Simulation summary

HSE06 run on Zn4SeS3 (space group P-43m), N on S's site finished: E(+/0) - E_VBM = 0.08 eV, E_CBM - E(+/0) = 2.98 eV, E(0/-) - E_VBM = 0.15 eV, E_CBM - E(0/-) = 2.91 eV
HSE06 run on wurtzite AlN (space group P63mc), Ge on Al's site next to a vacancy of N (remark: Ge_Al–v_N(+4) may not be converged; at or just beyond a band edge in HSE06) finished: E(4+/3+) - E_VBM = -0.07 eV, E_CBM - E(4+/3+) = 5.67 eV
r2SCAN run on glassy Al–Si–O (25 at.% Al, 12.5 at.% Si and 62.5 at.% O), point defect Liᵢ, average over sites (remark: the same calculation in HSE06 failed its lab check; a learned potential made the glass) finished: E(+/0) - E_VBM = 4.51 eV
r²SCAN with HSE06 band edges run on ZnInGaO₄ (space group R3m), point defect Na_In (remark: further charges may be stable) finished: E(-/2-) - E_VBM = 1.11 eV, E_CBM - E(-/2-) = 1.90 eV
HSE06 run on KNaSmTaO5 (space group P4/nmm), Er on Na's site (remark: further charges may be stable; 4f levels left out) finished: E(2+/+) - E_VBM = 4.26 eV, E_CBM - E(2+/+) = 0.82 eV, E(+/0) - E_VBM = 4.61 eV, E_CBM - E(+/0) = 0.46 eV
r²SCAN+rVV10 with HSE06 band edges run on CuHg₂AlTe₄ (space group Pmn2₁), point defect Si_Al finished: E(+/-) - E_VBM = 0.89 eV, E_CBM - E(+/-) = 0.12 eV
DD-RSH-CAM run on SrGa₂O₄ (space group P2₁), point defect Si_Ga, Wyckoff position 2a (0.22, 0.67, 0.72) finished: E(+/0) - E_VBM = 6.74 eV, E_CBM - E(+/0) = 0.06 eV
r²SCAN with HSE06 band edges run on Na₂Cu₄S₃ (space group C2/m), point defect Mg_Na, Wyck. 4i, x/a = 0.17, y/b = 0, z/c = 0.34 (remark: further charges may be stable) finished: E(+/-) - E_VBM = 0.71 eV, E_CBM - E(+/-) = 0.07 eV
HSE06 run on cubic KY₃F₁₀, point defect Ba_K (remark: further charges may be stable) finished: E(+/-) - E_VBM = 8.15 eV, E_CBM - E(+/-) = 1.01 eV
HSE06 run on DyOF (space group R-3m), F vacancy (remark: further charges may be stable; 4f levels left out) finished: E(+/0) - E_VBM = 5.21 eV, E_CBM - E(+/0) = 1.46 eV, E(0/-) - E_VBM = 5.68 eV, E_CBM - E(0/-) = 0.98 eV
r²SCAN with HSE06 band edges run on α-PbO2-type SnO2 (space group Pbcn), Al on Sn's site (remark: further charges may be stable) finished: E(0/-) - E_VBM = 1.47 eV, E_CBM - E(0/-) = 1.66 eV
r²SCAN with HSE06 band edges run on Cu₃In₂GaSe₆ (space group C2), point defect N_Se, Wyckoff site 4c, atomic coordinates 0.23, 0.13, -0.0 finished: E(0/-) - E_VBM = 0.04 eV, E_CBM - E(0/-) = 0.91 eV
r²SCAN with HSE06 band edges run on ZnSiAsP (space group I2₁2₁2₁), point defect Nd_Zn (remark: 4f levels left out) finished: E(+/0) - E_VBM = 1.61 eV, E_CBM - E(+/0) = 0.21 eV, E(0/-) - E_VBM = 1.67 eV, E_CBM - E(0/-) = 0.15 eV
r²SCAN with HSE06 band edges run on CaAl₂O₄ (space group P2₁/m), point defect Li_Ca (remark: further charges may be stable) finished: E(0/-) - E_VBM = 1.33 eV, E_CBM - E(0/-) = 5.55 eV
r²SCAN with HSE06 band edges run on CdSiP₂ (space group I4̄2d), point defect Li_Cd finished: E(0/-) - E_VBM = 0.04 eV, E_CBM - E(0/-) = 1.98 eV
HSE06 run on chalcopyrite-type ZnGeP₂, point defect P_Ge finished: E(+/0) - E_VBM = 1.63 eV, E_CBM - E(+/0) = 0.26 eV, E(0/-) - E_VBM = 1.72 eV, E_CBM - E(0/-) = 0.17 eV
HSE06 run on PtSnSe (space group Pca2₁), point defect As_Se finished: E(0/-) - E_VBM = 0.00 eV, E_CBM - E(0/-) = 0.64 eV
HSE06 run on Cd3ZnS4 (space group P-43m), Li on Cd's site finished: E(+/-) - E_VBM = 0.40 eV, E_CBM - E(+/-) = 1.93 eV
r²SCAN with HSE06 band edges run on Cu2GaAlO4 (space group P-3m1), Ho on Cu's site (remark: further charges may be stable; 4f levels left out) finished: E(2+/+) - E_VBM = 2.49 eV, E_CBM - E(2+/+) = 0.40 eV, E(+/0) - E_VBM = 2.55 eV, E_CBM - E(+/0) = 0.34 eV
HSE06 run on ordered AgAlSe₀.₅S₁.₅ (space group C2), point defect S_Al finished: E(2+/+) - E_VBM = 0.35 eV, E_CBM - E(2+/+) = 2.57 eV, E(+/0) - E_VBM = 0.52 eV, E_CBM - E(+/0) = 2.40 eV, E(0/-) - E_VBM = 1.19 eV, E_CBM - E(0/-) = 1.72 eV
HSE06 run on Ga₂GeSe (space group I4̄2d), point defect Hᵢ finished: E(+/-) - E_VBM = 1.04 eV, E_CBM - E(+/-) = 0.16 eV
r2SCAN run on monoclinic ZrO₂, Sc_Zr–Y_Zr (remark: the host may rearrange around Sc_Zr–Y_Zr(0)) finished: E(0/2-) - E_VBM = 0.52 eV
HSE06 run on alpha-quartz SiO₂, point defect F_O finished: E(+/-) - E_VBM = 5.19 eV, E_CBM - E(+/-) = 2.62 eV
r²SCAN with HSE06 band edges run on Cu2HfTe2Se (space group C2/m), Al on Hf's site finished: E(0/-) - E_VBM = 0.02 eV, E_CBM - E(0/-) = 0.86 eV
r²SCAN+rVV10 with HSE06 band edges run on CdTe (space group P6₄22), point defect Ag_Cd finished: E(0/-) - E_VBM = 0.01 eV, E_CBM - E(0/-) = 0.91 eV [lab value: CdTe (F-43m): defect level above the valence band = 108 meV (for Ag, substitutional acceptor, photoluminescence), defect level above the valence band = 107.5 meV (for Ag, acceptor on Cd site, 1s3/2 ground state)]
HSE06 run on ordered Ba₀.₇₅Sr₀.₂₅O (space group Cmmm), point defect F_O, Wyck. 4i, x/a = 0, y/b = 0.26, z/c = 0 (remark: further charges may be stable) finished: E(+/0) - E_VBM = 3.40 eV, E_CBM - E(+/0) = 0.00 eV
HSE06 run on ordered Mg₀.₇₅Cd₀.₂₅Te (space group P4̄3m), point defect V_Te finished: E(2+/0) - E_VBM = 1.48 eV, E_CBM - E(2+/0) = 1.28 eV, E(0/-) - E_VBM = 2.57 eV, E_CBM - E(0/-) = 0.19 eV
HSE06 run on CsOH·2H₂O (space group Pca2₁), point defect Csᵢ finished: E(+/0) - E_VBM = 6.34 eV, E_CBM - E(+/0) = 0.09 eV
HSE06 run on CdZnSe2 (space group R3m), Li on Zn's site finished: E(0/-) - E_VBM = 0.09 eV, E_CBM - E(0/-) = 1.64 eV
HSE06 run on B-Ta₂O₅, point defect Fᵢ finished: E(2+/+) - E_VBM = 1.91 eV, E_CBM - E(2+/+) = 2.79 eV, E(+/-) - E_VBM = 1.99 eV, E_CBM - E(+/-) = 2.72 eV
HSE06 run on sillenite-type Bi₁₂TiO₂₀, point defect V_Ti (remark: further charges may be stable) finished: E(+/4-) - E_VBM = 1.40 eV, E_CBM - E(+/4-) = 2.13 eV
r²SCAN+rVV10 with HSE06 band edges run on ordered Mg₀.₅Hg₀.₅SnAs₂ (space group I4̄), point defect Mg_Sn, 2d site at (0, 0.5, 0.75) (remark: further charges may be stable) finished: E(0/2-) - E_VBM = 0.19 eV, E_CBM - E(0/2-) = 0.27 eV